Computed values

Within r²SCAN, CoPtP4 (P2_1/c) is found to have a total magnetic moment per atom of 0.00 Bohr magnetons per atom.

KOsH2Cl8 (P-1) was studied in r2SCAN+rVV10, where its total magnetic moment per atom equals 0.00 Bohr magnetons per atom.

Within r²SCAN, SrRh2Ir (R-3m) is found to have a total magnetic moment per atom of 0.07 Bohr magnetons per atom.

Within r2SCAN+U+rVV10, LiV2F10·2H2O (P1) is found to have a total magnetic moment per atom of 0.05 Bohr magnetons per atom.

Within optB88-vdW, the (0 1 0) face of Mn2Co3Al (Cmmm) (t_film = 17.8 Å) is found to have a total magnetic moment per atom of 1.36 Bohr magnetons per atom.

Within HSE, AuVO4 (C2/c) is found to have a total magnetic moment per atom of 0.00 Bohr magnetons per atom.

Ti2VSSe5 (P3m1) (keeping the Hf2VSSe5 lattice) was studied in DFT-LDA, where its total magnetic moment per atom equals 0.12 Bohr magnetons per atom.

Within optB88-vdW+SOC, MnCo2Al (Fm-3m) is found to have a total magnetic moment per atom of 1.00 Bohr magnetons per atom. In the lab, it shows a saturation moment per atom of 1 μB.

GdMnSi (P4/nmm) was studied in r²SCAN, where its total magnetic moment per atom equals 2.62 Bohr magnetons per atom. Experimentally, it has a saturation moment per atom of 1.7 μB (PbFCl type, 77 K, magnetisation).

Ta6CoSb (Pm-3) was studied in r²SCAN, where its total magnetic moment per atom equals 0.00 Bohr magnetons per atom.

Within r2SCAN+U+rVV10, CoFeBrCl4 (C2/m) is found to have a total magnetic moment per atom of 0.00 Bohr magnetons per atom.

Within r²SCAN, an ultrathin sheet of Mn2Ga2Se5 (two monolayers in the same orientation, selenium above selenium) is found to have a total magnetic moment per atom of 1.11 Bohr magnetons per atom.

Within r²SCAN, Ga5Ge (Cmmm) is found to have a total magnetic moment per atom of 0.00 Bohr magnetons per atom.

MgNi3C (Pm-3m) was studied in r²SCAN, where its total magnetic moment per atom equals 0.10 Bohr magnetons per atom.

Nb2W3Mo4 (P-3m1) was studied in r²SCAN, where its total magnetic moment per atom equals 0.00 Bohr magnetons per atom.

Within r2SCAN+rVV10, LaAl3Te6 (P4/ncc) is found to have a total magnetic moment per atom of 0.00 Bohr magnetons per atom.